* BCu₂GaSe₄ (I4̄): r2SCAN r2SCAN band gap before spin-orbit correction 1.29 eV
* AgBaScSe₃ (Cmcm): r2SCAN r2SCAN band gap before spin-orbit correction 1.19 eV
* Br₃F₆Nb (P1̄): r2SCAN r2SCAN band gap before spin-orbit correction 1.93 eV
* Ba3Ga2Te6 (C2/c): r2SCAN r2SCAN band gap before spin-orbit correction 1.46 eV